{"compound": "La₃Pt₄Sn₄", "space_group": "#71", "method": "r²SCAN", "remark": "metallic, and in good metals electrons carry most of the heat", "Pugh's ratio B/G": 2.72, "P-wave velocity V_P [km s⁻¹]": 3.81, "speed of sound (transverse waves) [km s⁻¹]": 1.89, "v_m [km s⁻¹]": 2.12, "θ_Debye [K]": 222, "κ_L,min [W m⁻¹ K⁻¹]": 0.52}
{"compound": "Ag2TeO4", "space_group": "Fddd", "method": "r²SCAN", "silver 4d density of states at the Fermi energy per eV per silver atom": 0.090, "tellurium 5s density of states at the Fermi energy per eV per tellurium atom": 0.001, "tellurium 5p density of states at the Fermi energy per eV per tellurium atom": 0.002, "oxygen 2p density of states at the Fermi energy per eV per oxygen atom": 0.028}
{"compound": "junction between La₀.₅Y₀.₅Sc₀.₇₅In₀.₂₅O₃ and BaSnO₃, pseudomorphic on La₀.₅Y₀.₅Sc₀.₇₅In₀.₂₅O₃(001)", "method": "a dielectric-dependent hybrid+SOC", "remark": "this method failed a lab check: barrier for electrons", "barrier height for electrons going from the first layer to the second layer [eV]": -3.576}
{"compound": "YbNiGa₄", "space_group": "#63", "method": "r²SCAN", "density of states at the Fermi level [per eV per atom]": 0.37}
{"compound": "Rb₃GdF₆", "space_group": "#12", "method": "r²SCAN", "net spin moment [μB/atom]": 0.7}
{"compound": "Al₆Am₄O₁₂Te", "space_group": "#217", "method": "r²SCAN", "Al 3p orbital occupancy per atom": 0.7, "barycentre of the filled part of the Al 3p band referenced to the valence band edge E_v [eV]": -7.12, "Am 6d orbital occupancy per atom": 1.0, "barycentre of the filled part of the Am 6d band referenced to the valence band edge E_v [eV]": -5.50, "Am 5f orbital occupancy per atom": 6.9, "barycentre of the filled part of the Am 5f band referenced to the valence band edge E_v [eV]": -0.29}
{"compound": "Ag₂CO₃", "space_group": "#11", "method": "GW (G0W0@r2SCAN)", "calculated lowest direct bandgap [eV]": 2.97, "quasiparticle renormalization factor Z at the VBM": 0.76, "quasi-particle pole strength at the conduction band bottom": 0.80, "calculated fundamental gap including spin–orbit effects [eV]": 2.24, "calculated minimum vertical band gap in the presence of SOC [eV]": 2.96, "experiment": "band gap = 2.5 eV (monoclinic)"}
{"compound": "Cs₃Sn₂I₄Cl₃", "space_group": "#44", "method": "r2SCAN+rVV10", "energy above the convex hull [meV per atom]": 35, "E_coh [eV atom⁻¹]": 3.02, "mass density [g/cc]": 4.02, "formation energy E_f calculated with spin–orbit coupling (SOC) [eV atom⁻¹]": -1.422}